According to DFT-r2SCAN, Y<sub>2</sub>Co<sub>3</sub>Al<sub>9</sub> (Cmcm, orthorhombic) has an elastic stiffness constant C<sub>11</sub> of 249 GPa, an elastic stiffness constant C<sub>12</sub> of 79.3 GPa, an elastic stiffness constant C<sub>13</sub> of 47.8 GPa, an elastic stiffness constant C<sub>22</sub> of 238 GPa, an elastic stiffness constant C<sub>23</sub> of 70.2 GPa and an elastic stiffness constant C<sub>33</sub> of 205 GPa.
According to DFT-r2SCAN, Zr<sub>4</sub>Rh<sub>7</sub>Si<sub>6</sub> (Im-3m, cubic) has an elastic stiffness constant C<sub>11</sub> of 306 GPa, an elastic stiffness constant C<sub>12</sub> of 144 GPa and an elastic stiffness constant C<sub>44</sub> of 124 GPa.
At the DFT-r2SCAN level, MgFeRh<sub>4</sub>Ga<sub>2</sub> (P4/mmm, tetragonal) shows an elastic stiffness constant C<sub>11</sub> of 338 GPa, an elastic stiffness constant C<sub>12</sub> of 116 GPa, an elastic stiffness constant C<sub>13</sub> of 135 GPa, an elastic stiffness constant C<sub>33</sub> of 307 GPa, an elastic stiffness constant C<sub>44</sub> of 112 GPa and an elastic stiffness constant C<sub>66</sub> of 85.8 GPa.
According to r2SCAN+U, Fe<sub>7</sub>(HPO<sub>4</sub>)<sub>4</sub>(PO<sub>4</sub>)<sub>2</sub> (P-1, triclinic) has an elastic stiffness constant C<sub>11</sub> of 182 GPa, an elastic stiffness constant C<sub>12</sub> of 65.5 GPa, an elastic stiffness constant C<sub>13</sub> of 49.9 GPa, an elastic stiffness constant C<sub>22</sub> of 178 GPa, an elastic stiffness constant C<sub>23</sub> of 80.0 GPa and an elastic stiffness constant C<sub>33</sub> of 145 GPa.
According to r2SCAN+U, Co<sub>2</sub>(AsO<sub>4</sub>)Cl (P2<sub>1</sub>/m, monoclinic) has an elastic stiffness constant C<sub>46</sub> of 6.1 GPa.
At the DFT-r2SCAN level, CrTiVSe4 (Cm) shows an elastic stiffness constant C<sub>46</sub> of 5.7 GPa.
According to DFT-r2SCAN, LaCu<sub>5</sub>Ga<sub>7</sub> (Imm2, orthorhombic) has an elastic stiffness constant C<sub>44</sub> of 49.1 GPa, an elastic stiffness constant C<sub>55</sub> of 60.5 GPa and an elastic stiffness constant C<sub>66</sub> of 58.2 GPa.
According to DFT-r2SCAN, Ta2V3P2 (C2/m) has an elastic stiffness constant C<sub>11</sub> of 321 GPa, an elastic stiffness constant C<sub>12</sub> of 166 GPa, an elastic stiffness constant C<sub>13</sub> of 197 GPa, an elastic stiffness constant C<sub>22</sub> of 330 GPa, an elastic stiffness constant C<sub>23</sub> of 196 GPa and an elastic stiffness constant C<sub>33</sub> of 284 GPa.
According to r2SCAN+U, BaCo<sub>4</sub>InO<sub>7</sub> (P1, triclinic) has an elastic stiffness constant C<sub>45</sub> of 4.1 GPa, an elastic stiffness constant C<sub>46</sub> of -0.2 GPa and an elastic stiffness constant C<sub>56</sub> of -0.1 GPa.
According to DFT-r2SCAN, Zr<sub>3</sub>SnC (Cmcm, orthorhombic) has an elastic stiffness constant C<sub>44</sub> of 88.3 GPa, an elastic stiffness constant C<sub>55</sub> of 99.2 GPa and an elastic stiffness constant C<sub>66</sub> of 103 GPa.
At the r2SCAN+U level, Mn5Sn(PO4)6 (P1) shows an elastic stiffness constant C<sub>44</sub> of 45.2 GPa, an elastic stiffness constant C<sub>55</sub> of 56.1 GPa, an elastic stiffness constant C<sub>66</sub> of 47.5 GPa, an elastic stiffness constant C<sub>14</sub> of 10.1 GPa, an elastic stiffness constant C<sub>15</sub> of 1.6 GPa and an elastic stiffness constant C<sub>16</sub> of -2.5 GPa.
According to r2SCAN+U, NiTi<sub>2</sub>O<sub>5</sub> (C2/c, monoclinic) has an elastic stiffness constant C<sub>46</sub> of 6.2 GPa.